Zr4Ni4Cu3In3Sn [R3m]; HSE06; cell volume (hexagonal axes): 741.6 Å³; number of formula units Z: 3
Y2ScPt3 [Immm]; r2SCAN; cell volume (12 atoms): 246.0 Å³
LiInMo2O8 [C2/c]; r2SCAN; cell volume: 548.6 Å³; number of atoms in the cell: 48; volume per atom: 11.43 Å³
Ti2RhPt [P4/mmm]; r2SCAN; cell volume (4 atoms): 60.06 Å³; volume per atom: 15.02 Å³
ZrPtSi [F-43m]; PET-OMat-S+D3(BJ) (machine-learned potential); cell volume: 223.3 Å³; number of formula units Z: 4; volume per atom: 18.61 Å³
ordered ZrSSe0.25Te0.75 [R3m]; PBEsol; cell volume (hexagonal axes): 945.9 Å³; number of atoms in the cell: 36
Ba2Mg6Ge3 [P-62m]; SevenNet-l3i5 (machine-learned potential); cell volume (Z = 1): 297.5 Å³
Li3MgPd2Ge2 [R3m]; r2SCAN; cell volume (hexagonal axes): 344.4 Å³; number of formula units Z: 3
MgCdZn2Te4 [I-4m2]; PBEsol; cell volume: 395.3 Å³; number of formula units Z: 2
Ca3HgCu2O6 [P2/m]; SevenNet-0 (machine-learned potential); cell volume (12 atoms): 157.2 Å³; volume per atom: 13.10 Å³
Th3In [Pm-3m]; r2SCAN; cell volume (Z = 1): 121.7 Å³; volume per atom: 30.43 Å³
Co2Ni2GeSi3 [Pm]; optB86b-vdW; cell volume: 97.68 Å³; number of formula units Z: 1
InBAl2P4 [Pmm2]; PBEsol; cell volume (8 atoms): 151.2 Å³; volume per atom: 18.90 Å³
ZrC2N4 [Pbca]; r²SCAN+rVV10; cell volume: 263.8 Å³; number of formula units Z: 4; volume per atom: 9.420 Å³
YMo4Cu3O12 [Im-3]; r2SCAN; cell volume: 427.8 Å³; number of atoms in the cell: 40
HfScIr2 [P4/mmm]; MACE-MPA-0 (machine-learned potential); cell volume: 69.26 Å³; number of atoms in the cell: 4
Sr2NbN3 [C2/c]; HSE06; cell volume: 846.2 Å³; number of atoms in the cell: 48
BaSrTiSnO6 [Pmm2]; LDA; cell volume: 126.2 Å³; number of formula units Z: 1; volume per atom: 12.62 Å³
Co4Ni3Pt3 [Cmmm]; EAM (force field); cell volume: 238.2 Å³; number of formula units Z: 2
LiYSe2 [P3m1]; r2SCAN; cell volume: 101.1 Å³; number of formula units Z: 1
BaSi2 [P6_3/mmc]; r2SCAN; cell volume (6 atoms): 151.6 Å³
CeCuSn [P63mc]; r2SCAN; cell volume: 145.7 Å³; number of formula units Z: 2
Sc6O5N [P4/mmm]; r2SCAN; cell volume (Z = 1): 132.5 Å³
Ti2V4O9 [C2/c]; r²SCAN+U+rVV10; cell volume: 617.4 Å³; number of formula units Z: 4; volume per atom: 10.29 Å³
TaGa2 [Cmmm]; r2SCAN; cell volume: 191.4 Å³; number of atoms in the cell: 12; volume per atom: 15.95 Å³
BaPb3Al2Bi2O12 [I4mm]; r²SCAN+rVV10; cell volume (Z = 2): 524.3 Å³
Ag2ZnSiTe4 [I-4]; r2SCAN; cell volume: 478.1 Å³; number of atoms in the cell: 16; volume per atom: 29.88 Å³
CrCu3 [I4/mmm]; r2SCAN; cell volume (8 atoms): 98.88 Å³; volume per atom: 12.36 Å³
InGa2TeSe2 [P3m1]; MACE-MPA-0+D3(BJ) (machine-learned potential); cell volume: 335.6 Å³; number of atoms in the cell: 12; volume per atom: 27.96 Å³
Ho3Cu4Ge4 [Immm]; r2SCAN; cell volume (22 atoms): 378.0 Å³; volume per atom: 17.18 Å³
α-Ti [P63/mmc]; EAM (force field); cell volume (2 atoms): 35.73 Å³
AuF2 [Cmce]; r²SCAN+D3(BJ); cell volume: 182.2 Å³; number of atoms in the cell: 12; volume per atom: 15.18 Å³